compound & symmetry & theory & unit cell volume [Å³] & number of atoms in the cell & volume per atom [Å³] \\
\hline
CsLi2Bi & Pmmn & DFT (PBEsol) & 259.0 & 8 & 32.38 \\